Simulation summary

B₆FeMn in Cm, double counting: fixed, bands: r2scan, kelvin: 600, wavelength: 5000
functional: r2SCAN+DMFT at 600 K with a fixed double counting
paramagnet's gap in DMFT's optics: 0.0 eV
reflectance at 5000 nm by DMFT: 72 %
absorption coefficient at 5000 nm by DMFT: 24.0 per μm
weight of the conductivity under 0.5 eV by DMFT, as a share of the bands': 94 %
solar absorptance of a flat surface by DMFT: 53 %
daylight transmittance of a metal's 10 nm film by DMFT: 27 %

6H-perovskite Ba₃Ir₂MgO₉, double counting: following, kelvin: 600, wavelength: 633
functional: r2SCAN+DMFT at 600 K with no U on the anions
paramagnet's gap in DMFT's optics: 0.0 eV
weight of the conductivity under 0.5 eV by DMFT, as a share of the bands': 91 %
solar absorptance of a metal's flat surface by DMFT: 75 %
daylight transmittance of a metal's 10 nm film by DMFT: 79 %